Compound & Space group & Functional & States at the Fermi level per eV per atom of its element (Lu 5d) & States at the Fermi level per eV per atom of its element (Lu 4f) & States at the Fermi level per eV per atom of its element (Fe 3d) & States at the Fermi level per eV per atom of its element (Ge 4s) & States at the Fermi level per eV per atom of its element (Ge 4p) \\
\hline
Fe$_4$LuGe$_2$ & Pnnm & r2SCAN meta-GGA & 0.39 & 0.003 & 0.50 & 0.018 & 0.24 \\